## TiPdPb (space group #42)
r²SCAN results
unit-cell volume: 3928 Å³
number of atoms in the cell: 192
volume per atom: 20.46 Å³

## ZnIn₂Te₂Se₂ (space group #5)
r²SCAN results
volume of the unit cell (Z = 2): 435.1 Å³

## Cs₂CuPdCl₅ (space group #123)
r²SCAN results
unit cell volume: 247.0 Å³
number of formula units Z: 1
volume per atom: 27.45 Å³

## RbTlBr₂ (space group #123)
r2SCAN+rVV10 results
unit cell volume: 128.3 Å³
number of atoms in the cell: 4

## double perovskite Sr₂CaReO₆
r²SCAN results
cell volume V: 275.2 Å³
number of atoms in the cell: 20
volume per atom: 13.76 Å³

## InGaSeTe (space group #46)
MACE-MPA-0 (machine-learned potential) results
cell volume V: 472.3 Å³
number of formula units Z: 4

## TaNbCo2P2 (space group Pmn21)
r²SCAN results
unit cell volume: 150.3 Å³
number of formula units Z: 2

## Mg₂NbPd₂Au (space group #139)
PBEsol results
unit cell volume (24 atoms): 383.7 Å³

## LaY₃Zn₃Ga (space group #160)
r²SCAN results
unit cell volume (hexagonal axes): 568.6 Å³
number of formula units Z: 3
volume per atom: 23.69 Å³

## KSrAuTe (space group #123)
r2SCAN+rVV10 results
unit cell volume (4 atoms): 144.9 Å³
volume per atom: 36.22 Å³

## CdHg₂Se₃ (space group #44)
PBEsol results
volume of the conventional unit cell (Z = 2): 345.1 Å³

## Li₂PtBr₆ (space group #162)
r2SCAN+D3(BJ) results
cell volume (Z = 1): 230.2 Å³

## Ta₅Mo (space group #12)
PBEsol results
cell volume V (Z = 2): 206.6 Å³
volume per atom: 17.22 Å³

## TaTiRu₄Rh₂Al₄ (space group #107)
PBEsol results
volume of the conventional unit cell: 333.4 Å³
number of atoms in the cell: 24

## Bi₃Po₄ (space group #166)
r2SCAN+rVV10 results
unit cell volume (hexagonal axes, Z = 3): 764.8 Å³

## Na₄V₂O₇ (space group #12)
PBE+U results
unit cell volume: 388.7 Å³
number of atoms in the cell: 26

## Nb₂W₃Mo₄ (space group #164)
PBEsol results
volume of the conventional unit cell: 142.8 Å³
number of formula units Z: 1

## V2O5 (space group Fdd2)
r²SCAN results
volume of the unit cell (Z = 8): 1020 Å³

## Zn₃SSe₂ (space group #9)
Stillinger-Weber (force field) results
volume of the unit cell: 524.9 Å³
number of formula units Z: 4

## Cd₂ZnSe₃ (space group #156)
Stillinger-Weber (force field) results
cell volume: 155.4 Å³
number of formula units Z: 1

## HfTi₂N₃ (space group #11)
mBEEF results
unit cell volume (12 atoms): 121.6 Å³
volume per atom: 10.13 Å³

## BeZn₂STeSe (space group #5)
PET-MAD-S 1.6 (machine-learned potential) results
cell volume (24 atoms): 515.1 Å³

## YBiO₄ (space group #125)
HSE06 results
cell volume V: 155.8 Å³
number of atoms in the cell: 12

## Y₅HfP₆ (space group #12)
MACE-MPA-0 (machine-learned potential) results
conventional cell volume: 524.1 Å³
number of formula units Z: 2

## K₃TaF₈ (space group #186)
r²SCAN results
unit cell volume: 365.5 Å³
number of formula units Z: 2

## Zr₂Ni₂Ag (space group #127)
EAM (force field) results
unit cell volume: 166.1 Å³
number of formula units Z: 2

## Ni₆Mn₅Fe (space group #12)
MACE-MPA-0 (machine-learned potential) results
volume of the unit cell: 280.9 Å³
number of formula units Z: 2

## FeTiO₃ (space group #2)
r2SCAN+U results
unit cell volume (Z = 2): 106.2 Å³

## GeSb2Se2Te2 (space group I-4m2)
optB86b-vdW results
cell volume: 413.5 Å³
number of atoms in the cell: 14
volume per atom: 29.54 Å³

## DyPt₂In (space group #194)
r²SCAN results
cell volume (Z = 2): 160.5 Å³

## In₃GaAs₂P₂ (space group #115)
PBE results
unit-cell volume: 212.0 Å³
number of formula units Z: 1

## brownmillerite Sr₂In₂O₅ (space group #46)
SevenNet-l3i5 (machine-learned potential) results
volume of the conventional unit cell (Z = 4): 581.9 Å³